Calculated properties

## C7H9N3O4 [P-1]
r2SCAN+rVV10 results
effective electron mass along a direction 3° from [010]: 2.2 m₀
electron effective mass me* at 6° from a: 11 m₀
me* (3° from c*): 43 m₀

## Ba2BiSbO6 [C2/m]
r²SCAN results
effective electron mass in the b direction: 0.34 m₀
electron effective mass me* at 13° from a: 0.36 m₀
me* (13° from c*): 0.39 m₀